First-principles data

Sr3AsF3 in Pm-3m
functional: r2SCAN+rVV10
cell volume: 184.1 Å³
number of atoms in the cell: 7
volume per atom: 26.30 Å³

La2PdAgGe2 in P-6m2
functional: MACE-MPA-0 (machine-learned potential)
cell volume (6 atoms): 145.0 Å³

InGa3Al2Sb6 in Cm
functional: MACE-MPA-0 (machine-learned potential)
cell volume: 740.0 Å³
number of formula units Z: 2

MgHg4Te5 in I-4m2
functional: HSEsol
cell volume: 675.2 Å³
number of formula units Z: 2